DFT results

We ran r2SCAN on chalcopyrite CuInS2 in I-42d and found that its mean lattice thermal conductivity with one isotope of each element at 300 K by the Boltzmann equation in r2SCAN is 9.00 W/(m K) and its share of the heat-carrying phonons' scattering that is by four-phonon collisions at 300 K by the Boltzmann equation in r2SCAN is 22 %.

We ran r2SCAN on the thorium titanium oxide ThTi2O6 in C2/c, No. 15 and found that its mean lattice thermal conductivity with one isotope of each element at 300 K by the Boltzmann equation in r2SCAN is 4.22 W/(m K) and its share of the heat-carrying phonons' scattering that is by four-phonon collisions at 300 K by the Boltzmann equation in r2SCAN is 6 %.

We ran r2SCAN+rVV10 on the bismuth gallium telluride Bi2Ga3Te6 in P-3m1, No. 164 (temperature: 300) and found that its mean lattice thermal conductivity with one isotope of each element at 300 K by the Boltzmann equation in r2SCAN is 3.51 W/(m K), its share of the heat-carrying phonons' scattering that is by four-phonon collisions at 300 K by the Boltzmann equation in r2SCAN is 11 % and its free path beyond which half of the heat is carried at 300 K by the Boltzmann equation in r2SCAN is 38.5 nm.

We ran r2SCAN on Ba(N3)Cl in P21/m and found that its mean lattice thermal conductivity with one isotope of each element at 300 K by the Boltzmann equation in r2SCAN is 1.82 W/(m K) and its share of the heat-carrying phonons' scattering that is by four-phonon collisions at 300 K by the Boltzmann equation in r2SCAN is 12 %.